Simulation summary

* CsYGeBr6 (#149): r²SCAN + spin-orbit coupling r2SCAN gap with the coupling 3.77 eV
* CaZrWO6 (#163): r²SCAN + spin-orbit coupling r2SCAN gap with the coupling 3.84 eV
* barium metaplumbate (#74): r²SCAN + spin-orbit coupling r2SCAN gap with the coupling 0.27 eV
* BaSrTaN3 (C2/c): r²SCAN + spin-orbit coupling r2SCAN gap with the coupling 1.64 eV
* BaPtS2 (#63): r²SCAN + spin-orbit coupling r2SCAN gap with the coupling 0.21 eV
* PbSbO2At (#63): r²SCAN + spin-orbit coupling r2SCAN gap with the coupling 1.25 eV
* Na2(OH)Cl (#11): r²SCAN + spin-orbit coupling r2SCAN gap with the coupling 4.69 eV
* C24H30Cl2N2O6 (#2): r²SCAN + spin-orbit coupling r2SCAN gap with the coupling 3.92 eV
* C10H4S4 (#20): r²SCAN + spin-orbit coupling r2SCAN gap with the coupling 3.31 eV
* NaAgC2 (#123): r²SCAN + spin-orbit coupling r2SCAN gap with the coupling 1.19 eV
* K2InAlSe4 (#82): r²SCAN + spin-orbit coupling r2SCAN gap with the coupling 2.44 eV
* HgCdTe2 (#60): r²SCAN + spin-orbit coupling r2SCAN gap with the coupling 0.84 eV
* Ca2Bi (#139): r²SCAN + spin-orbit coupling r2SCAN gap with the coupling 0.13 eV
* BaTi3Nb4O17 (#63): r²SCAN + spin-orbit coupling r2SCAN gap with the coupling 2.71 eV
* BiGa2BO6 (#15): r²SCAN + spin-orbit coupling r2SCAN gap with the coupling 3.17 eV
* KLiSnF4 (P21/m): r²SCAN + spin-orbit coupling r2SCAN gap with the coupling 3.30 eV